DFT results

Formula	Symmetry	System	Method	Longest W bond length in the first coordination shell [Å]	ε_⊥ (normal to the (010) plane) [%]
WIrCo2	Cmcm	+0.8% biaxial strain in the (010) plane	PBEsol	2.667	-0.575